Calculated properties

Task: estimate the r²SCAN result for Pr1 Pt5 in P6/mmm, No. 191.
Answer: unit cell volume (Z = 1) 111.0 Å³

Task: estimate the PET-OMat-S (machine-learned potential) result for Ge1 Ni2 Si1 in P21/m, No. 11.
Answer: cell volume V 103.1 Å³, number of atoms in the cell 8 and volume per atom 12.89 Å³

Task: estimate the r2SCAN+U result for Mn1 O6 U2 in I4/mmm, No. 139.
Answer: unit cell volume 221.0 Å³ and number of atoms in the cell 18

Task: estimate the r²SCAN result for Cm3CoAl3Ge2 in P-62m, No. 189.
Answer: unit-cell volume 179.0 Å³ and number of atoms in the cell 9